First-principles data

Q: What does HSE give for CuInTeS (I212121)?
A: The calculated minimum direct energy gap is 0.92 eV, the crystal density is 5.44 g/cm³ and the ΔE vs. competing phases is 48 meV atom⁻¹.

Task: estimate the r2SCAN+U result for CeLiO$_2$ (P2$_1$/c) (absolute temperature 300 K).
Answer: cubic-to-harmonic force ratio in percent at classical thermal displacements 15, percentage share of four-phonon interactions in the scattering of heat-conducting phonons 10 and percent of lattice heat conduction due to interband phonon tunneling 21

Q: What does r2SCAN+U give for BaSrMn2O5 (P4/mmm)?
A: The density of states effective mass for electrons is 2.5 m_0, the effective DOS N$_c$ (T = 300 K) is 9.7e+19 cm⁻³, the separation between the lowest conduction band and the next one of the same spin is 0.01 eV, the effective mass of a hole (m*$_h$) is 3.2 m_0, the valence band DOS mass is 5.5 m_0 and the N$_v$ at room temperature is 3.3e+20 cm⁻³.

Q: What does r²SCAN give for Sc$_2$Se$_3$ (P$\bar{1}$)?
A: The ΔE$_{hull}$ is 9 meV atom⁻¹, the cohesive energy (E$_{coh}$) is 5.09 eV atom⁻¹ and the crystal density is 4.45 g/cm³.
Experiment gives Sc2Se3 (Fddd) a cohesive energy of 4.91 eV per atom (heats of formation). Experiment gives Sc2Se3 (Sc2S3 type, orthorhombic, Fddd) a density of 4.55 g/cm³ (298 K).

Task: estimate the r²SCAN result for Al$_5$Sr (P6/mmm).
Answer: average Bader charge of Sr 1.29 e and average Bader charge of Al -0.26 e

Q: What does HSE06 with spin–orbit coupling give for holes in PbTi(PO4)2 (C2/c)?
A: The maximum S²σ/τ at room temperature is 13 ×10¹⁰ W/(m K² s), the maximum S²σ/τ at 600 K is 17 ×10¹⁰ W/(m K² s) and the maximum S²σ/τ at 900 K is 18 ×10¹⁰ W/(m K² s).

Task: estimate the r2SCAN+rVV10 result for CuGa2AsTe2 (I-4m2) (at 600 K).
Answer: median phonon mean free path for heat conduction 53 nm, median group velocity of heat-carrying phonons 2.1 km s⁻¹ and median relaxation time τ of the heat carriers 23 ps

Q: What does r²SCAN give for Ba16LaAg8Sc7O32 (I4/mmm)?
A: The heat of formation is -2.7 eV atom⁻¹.

Task: estimate the r2SCAN with spin–orbit coupling result for electrons in Sr2CaO3 (P-3m1).
Answer: thermoelectric power at 600 K and a carrier density of 1e+18 cm⁻³ -611 μV/K, thermoelectric power at 600 K and a carrier density of 1e+19 cm⁻³ -413 μV/K, thermoelectric power at 600 K and a carrier density of 1e+20 cm⁻³ -221 μV/K and thermoelectric power at 600 K and a carrier density of 1e+21 cm⁻³ -73 μV/K

Task: estimate the SevenNet-l3i5 (machine-learned potential) result for PtZnH$_6$ (R$\bar{3}$).
Answer: lowest optical-branch frequency at the BZ center (negative for an imaginary mode) 53.46 cm⁻¹

Q: What does r²SCAN give for NiNdGe$_3$ (Cmmm)?
A: The elastic stiffness C11 is 192 GPa, the elastic stiffness C12 is 58.7 GPa, the elastic stiffness C13 is 47.4 GPa, the elastic stiffness C22 is 251 GPa, the elastic stiffness C23 is 52.4 GPa and the elastic stiffness C33 is 176 GPa.

Q: What does r²SCAN give for KIO$_3$ (R3c)?
A: The specific heat at constant volume at 298 K is 0.478 kJ/(kg K).

Q: What does r2SCAN+rVV10 give for Ag$_2$Te$_2$S (C2/m)?
A: The Ag 4d projected DOS at the Fermi level (states/eV per Ag atom) is 0.12, the Te 5s projected DOS at the Fermi level (states/eV per Te atom) is 0.013, the Te 5p projected DOS at the Fermi level (states/eV per Te atom) is 0.58 and the S 3p projected DOS at the Fermi level (states/eV per S atom) is 0.37.

Q: What does r²SCAN give for Y3Al3Si2 (Cmcm)?
A: The Y 4d PDOS per atom integrated over occupied states is 2.2, the E$_F$-referenced center of mass of the occupied Y 4d partial DOS is -2.09 eV, the Al 3p PDOS per atom integrated over occupied states is 2.2, the E$_F$-referenced center of mass of the occupied Al 3p partial DOS is -3.07 eV, the Si 3p PDOS per atom integrated over occupied states is 3.1 and the E$_F$-referenced center of mass of the occupied Si 3p partial DOS is -3.30 eV.

Q: What does r²SCAN give for TaLa$_5$N$_6$ (C2/m)?
A: The N 2p PDOS per atom integrated over occupied states is 4.0 and the E$_F$-referenced center of mass of the occupied N 2p partial DOS is -3.15 eV.

Task: estimate the r²SCAN result for CsCl-type CsI (Pm$\bar{3}$m) (at p = 1 GPa).
Answer: calculated bandgap energy 4.6 eV
As measured, CsI (Pm-3m) at ambient pressure has a band gap of 6.4 eV (host lattice of activated phosphor).